Computed values

Calculations on Dy3CoGaSe7 (P63) with DFT (r2SCAN) yield a unit cell volume (Z = 2) of 558.7 Å³. With MACE-MPA-0 (machine-learned potential), we obtain for Pb2TaTiO6 (lead tantalum titanium oxide) (No. 225) a unit cell volume of 530.5 Å³ and a number of formula units Z of 4. Calculations on La2Pd2O3N (Fmmm) with MACE-MPA-0 (machine-learned potential) yield a unit cell volume of 461.8 Å³, a number of formula units Z of 4 and a volume per atom of 14.43 Å³. Calculations on Mg2ZnO3 (magnesium zinc oxide) (No. 164) with rigid-ion Morse (force field) yield a unit cell volume of 56.19 Å³, a number of formula units Z of 1 and a volume per atom of 9.366 Å³.